With PET-MAD-S 1.6 (machine-learned potential), we obtain for In₄GaP₄Bi (Imm2, orthorhombic) a volume of the conventional unit cell of 533.1 Å³ and a number of atoms in the cell of 20. With DFT-r2SCAN, we obtain for BaTa₃Zn₅ (P3̄m1, trigonal) a volume of the conventional unit cell (72 atoms) of 1579 Å³. Calculations on IrCo4Rh2 (R3m) with MACE-MPA-0 (machine-learned potential) yield a volume of the conventional unit cell (hexagonal axes, Z = 3) of 267.2 Å³. Calculations on BeP₂ (beryllium diphosphide) (Pna2₁, orthorhombic) with HSEsol yield a volume of the conventional unit cell of 192.4 Å³ and a number of formula units Z of 4. With MACE-MPA-0 (machine-learned potential), we obtain for Mg₂LaCu (F4̄3m, cubic) a volume of the conventional unit cell of 371.0 Å³ and a number of formula units Z of 4. With MACE-MPA-0 (machine-learned potential), we obtain for CsTlI₂Br (P4/mmm, tetragonal) a volume of the conventional unit cell of 236.5 Å³ and a number of atoms in the cell of 5. With HSEsol, we obtain for ReO3-type scandium fluoride a volume of the conventional unit cell (4 atoms) of 64.16 Å³. Calculations on MgSiPAs (I2₁2₁2₁, orthorhombic) with DFT-PBEsol yield a volume of the conventional unit cell of 351.1 Å³ and a number of atoms in the cell of 16. With DFT (LDA), we obtain for rock salt lutetium nitride a volume of the conventional unit cell (Z = 4) of 101.2 Å³. With DFT (LDA), we obtain for PbMgSnTe₃ (Imm2, orthorhombic) a volume of the conventional unit cell (12 atoms) of 351.6 Å³. Calculations on RuB (ruthenium monoboride) (P6₃/mmc, hexagonal) with SOGGA yield a volume of the conventional unit cell (Z = 2) of 39.65 Å³. With DFT-PBEsol, we obtain for RhPdAg4 (Pmmm) a volume of the conventional unit cell of 94.20 Å³ and a number of atoms in the cell of 6.